crystal & symmetry & functional & result \\
\hline
orthorhombic WMo$_{7}$ & Cmmm & hybrid DFT (HSE06) & unit cell volume 247.4 Å³; number of formula units Z 2 \\
trigonal In$_{2}$AlSb$_{3}$ & P3m1 & DFT (PBE) & unit cell volume 205.1 Å³; number of formula units Z 1; volume per atom 34.19 Å³ \\